Simulation summary

compound	symmetry	theory	result
Mn-Zn-Ga compound MnZn<sub>4</sub>Ga<sub>8</sub>	Immm	MACE-MPA-0 (machine-learned potential)	unit cell volume 432.2 Å³; number of formula units Z 2
HfZr<sub>4</sub>MoN<sub>6</sub> (hafnium zirconium molybdenum nitride)	P3m1	DFT (LDA)	unit cell volume (Z = 1) 134.0 Å³
FeSBr	Pca2<sub>1</sub>	r2SCAN+rVV10	unit cell volume 302.9 Å³; number of atoms in the cell 12
ordered Hg<sub>0.75</sub>Zn<sub>0.25</sub>Te	I-42m	r2SCAN+rVV10	unit cell volume 526.7 Å³; number of atoms in the cell 16